First-principles data

Zr4Ta3TiGe4 in I-42m by PET-MAD-S 1.6 (machine-learned potential) => lowest optical phonon at the zone centre (negative if imaginary) 55.85 cm⁻¹
ordered inverse spinel Mg2TiO4, niobium-for-titanium substitution (NbTi) by r2SCAN with HSE06 band edges => zero phonon line (hole capture at charge 0) 4.26 eV, relaxation energy (hole capture at charge 0) 1.04 eV, mean phonon energy (hole capture at charge 0) 74 meV, lower bound on the Huang Rhys factor (hole capture at charge 0) 14.0, classical barrier to nonradiative capture (hole capture at charge 0) 2.50 eV, emission peak if radiative (hole capture at charge 0) 3.22 eV
LaGe2 in R-3m by HSEsol => theoretical band gap 0.0 eV [experiment: LaGe2 (ThSi2 type (tI12), I41/amd): band gap = 0 eV (a metal, no gap)]
Ag2ZnSnS4 in I-42m by DD-r2SCANH with spin-orbit coupling => theoretical band gap 1.5 eV
SnBS3 in P21/c by r2SCAN+rVV10 => field gradient Vzz (Sn) -9.71 ×10²¹ V/m², field gradient's asymmetry (Sn) 0.70, field gradient Vzz (B) 0.35 ×10²¹ V/m², field gradient's asymmetry (B) 0.49, quadrupole coupling size (B) 0.340 MHz, highest NQR line (B) 0.177 MHz
Sc3IBr7 in Cm by r2SCAN+rVV10 => volume 30 Å³/atom
cubic Ca (110) on top of α-V3S (100), fit 2 by r2SCAN+rVV10 => work of separation 2.00 J/m², shortest distance across 2.77 Å, contact potential -0.638 eV
ordered MgSe0.5S0.5 in P3m1, magnesium self-interstitial (Mg_i) by HSE06 (remark: further charges may be stable) => transition level above valence band (+2/+1) 3.14 eV, transition level below conduction band (+2/+1) 0.71 eV, transition level above valence band (+1/0) 3.37 eV, transition level below conduction band (+1/0) 0.48 eV
Ti2GaC in R3m by r2SCAN => bulk modulus 148 GPa
Co5RhO8 in R-3m by r2SCAN+U => shear modulus 81.2 GPa, Young's modulus 216 GPa, Poisson ratio 0.33, density 6.33 g/cm³, hydrostatic bulk modulus 207 GPa, universal anisotropy index 0.40
ErCo3P2 in Pmmn by r2SCAN => states at the Fermi level per eV per atom of its element (Er 5d) 0.46, states at the Fermi level per eV per atom of its element (Co 3d) 0.53, states at the Fermi level per eV per atom of its element (P 3p) 0.17
WRh6Zn5 in Cmmm by r2SCAN => permittivity at 633 nm (ε1) 8.5, permittivity at 633 nm (ε2) 26
Ba8Mn8O21 in Pm by r2SCAN+U => nearest neighbours (Mn–O) 1.87 Å, nearest neighbours (Ba–O) 2.65 Å
monoclinic HfO2, scandium–yttrium defect pair (ScHf–YHf) by r2SCAN => binding energy (positive if they attract) (Sc_Hf(-1) + Y_Hf(-1) → Sc_Hf–Y_Hf(-2)) -0.16 eV
Zn2Te3O8 in C2/c by r2SCAN => electrons per atom (filled shells, O 2p) 5.1, band centre from the valence band top (filled shells, O 2p) -2.75 eV
RbNa2TmF6 in R3, fluorine self-interstitial (F_i) by r2SCAN with HSE06 band edges => zero phonon line (electron capture at charge 0) 6.22 eV, relaxation energy (electron capture at charge 0) 2.57 eV, mean phonon energy (electron capture at charge 0) 49 meV, lower bound on the Huang Rhys factor (electron capture at charge 0) 52.9, classical barrier to nonradiative capture (electron capture at charge 0) 1.29 eV, emission peak if radiative (electron capture at charge 0) 3.65 eV